Computed values

At the DFT-r2SCAN level, orthorhombic Y2Ni5Ga4 [No. 69] shows a mean Bader charge on yttrium atoms of 1.74 e, a mean Bader charge on nickel atoms of -0.61 e and a mean Bader charge on gallium atoms of -0.10 e. According to DFT-r2SCAN, orthorhombic CsAl3P6O20 [No. 41] has a mean Bader charge on cesium atoms of 0.94 e, a mean Bader charge on aluminum atoms of 2.63 e, a mean Bader charge on phosphorus atoms of 3.91 e and a mean Bader charge on oxygen atoms of -1.61 e. At the r²SCAN+U level, monoclinic CaZrV2O7 [No. 5] shows a mean Bader charge on calcium atoms of 1.61 e, a mean Bader charge on zirconium atoms of 2.70 e, a mean Bader charge on vanadium atoms of 2.16 e and a mean Bader charge on oxygen atoms of -1.23 e. At the DFT-r2SCAN level, rhombohedral Mg4PdAg2Au [No. 166] shows a mean Bader charge on magnesium atoms of 1.58 e, a mean Bader charge on palladium atoms of -1.85 e, a mean Bader charge on silver atoms of -1.21 e and a mean Bader charge on gold atoms of -2.05 e.